Simulation summary

CuGeI₃ (space group P6₃22, no. 182); r2SCAN+rVV10; total magnetic moment 0.00 μB/formula unit
La3Se4 (space group I-43d); r2SCAN meta-GGA; total magnetic moment 0.00 μB/formula unit
BaRu₂AsP (space group P4/mmm, no. 123); r2SCAN meta-GGA; total magnetic moment 0.00 μB/formula unit
Th₂SeS₃ (space group P2₁/m, no. 11); rev-vdW-DF2; total magnetic moment 0.00 μB/formula unit
strontium beryllium platinum fluoride Sr₇BePt₈F₄₈ (space group R-3, no. 148); r2SCAN0; total magnetic moment 0.00 μB/formula unit
tantalum germanide Ta₂Ge (space group I4/mcm, no. 140); r2SCAN meta-GGA; total magnetic moment 0.00 μB/formula unit
ytterbium vanadium oxide YbVO₄ (space group F-43m, no. 216); DFT-LDA; total magnetic moment 1.00 μB/formula unit
cobalt chloride CoCl₂ (space group Fm-3m, no. 225); rev-vdW-DF2 (remark: not the ground state); total magnetic moment 3.0 μB/formula unit
In2Mn2N3Cl3 (space group P-6m2); DFT (PBEsol) (remark: another spin order may be lower); total magnetic moment 6.86 μB/formula unit
sodium lithium magnesium chloride NaLiMgCl₄ (space group Imma, no. 74); HSE06 hybrid DFT; total magnetic moment 0.00 μB/formula unit
tungsten rhenium sulfide WReS₄ (space group P-6m2, no. 187); LDA (VWN); total magnetic moment 0.33 μB/formula unit
rubidium copper oxide RbCuO (space group Cmcm, no. 63); r2SCAN+rVV10; total magnetic moment 0.00 μB/formula unit
iron nickel antimonide FeNiSb (space group P-62m, no. 189); DFT (PBEsol) (remark: not the ground state); total magnetic moment 2.08 μB/formula unit
intermetallic HfFeAl₂ (space group P2₁/m, no. 11); r2SCAN meta-GGA; total magnetic moment 0.00 μB/formula unit
intermetallic PdNi₅ (space group Cmmm, no. 65); HSEsol (remark: doubtful: the cell isn't fully relaxed); total magnetic moment 4.65 μB/formula unit
intermetallic Hg₈In (space group I4/mmm, no. 139); vdW-DF-cx; total magnetic moment 0.00 μB/formula unit
cobalt sulfide CoS (space group Fm-3m, no. 225); r2SCAN meta-GGA; total magnetic moment 0.00 μB/formula unit
magnesium titanium tin fluoride MgTi₈Sn₇F₄₈ (space group Fm-3m, no. 225); PBE0; total magnetic moment 0.00 μB/formula unit
Mg₄LaCePtCu (space group Amm2, no. 38); PBEsol+SOC (remark: another spin order may be lower); total magnetic moment 0.72 μB/formula unit
Y₁₁W₁₂SbO₄₈ (space group Cm, no. 8); HSE06 hybrid DFT (remark: the magnetic order is undecided); total magnetic moment 2.00 μB/formula unit
copper aluminum telluride CuAlTe₂ (space group I-42d, no. 122); HSE06+D3; total magnetic moment 0.00 μB/formula unit
GdVO4 (space group P3121); r2SCAN meta-GGA; total magnetic moment 7.00 μB/formula unit
CuSe₃O₉ (space group Cc, no. 9); r2SCAN+U; total magnetic moment 1.00 μB/formula unit
ThUS3 (space group Pnma); DFT (PBE); total magnetic moment 0.00 μB/formula unit